C$_8$H$_{16}$MnN$_8$O$_6$ in #14 by r2SCAN+rVV10 → energy separation to the next valence band of the same spin 0.00 eV, energy separation between the spin-up and spin-down valence-band maxima 1.26 eV
Rb2Co2PtS4 in Fmmm by r²SCAN → m$_e$* along a 0.99 m0, electron effective mass m$_e$* along the c direction 1.4 m0, effective mass of electrons along the crystallographic b axis 5.2 m0
AlPSe$_2$S$_2$ in #16 by r2SCAN + SOC → undoped conductivity σ divided by scattering time τ at 900 K 5.6e-05 ×10¹⁸ per Ω m s
AlSb(110) on top of CuInTe$_2$(110), fit 2 by r2SCAN+rVV10 with dielectric-dependent hybrid r2SCAN band edges (remark: this method missed its lab check) → valence-band offset (AlSb minus CuInTe$_2$) -0.18 eV, conduction-band offset (AlSb minus CuInTe$_2$) 0.72 eV
Ca$_4$BiSbI$_2$ in #10 by r2SCAN+rVV10 → per-atom electron population of the occupied Bi(6s) states 1.8, normalized first moment of the occupied Bi 6s projected density of states about the VBM -9.71 eV, per-atom electron population of the occupied Bi(6p) states 5.0, normalized first moment of the occupied Bi 6p projected density of states about the VBM -0.99 eV, per-atom electron population of the occupied Sb(5s) states 1.8, normalized first moment of the occupied Sb 5s projected density of states about the VBM -8.17 eV
europium(II,III) sulfide in #220 by r2SCAN+D3 → calculated band gap 0.0 eV [measured: optical gap = 1.7 eV (Th3P4 type, optical absorption edge)]
Ti5Ru6As in Immm by r2SCAN+D3(BJ) → density of states N(E) averaged over approximately E$_F$ ± 0.4 eV 0.488 states/eV per atom
ordered Cd$_{0.8}$Mg$_{0.2}$S$_{0.6}$Se$_{0.4}$ in #8 by GGA-PBEsol → average electron effective mass 0.12 m0